According to derived from DFT (r2SCAN), monoclinic K10MgSc8GeS20 (P2) has a starting DFT (r2SCAN) gap for G0W0 of 1.17 eV.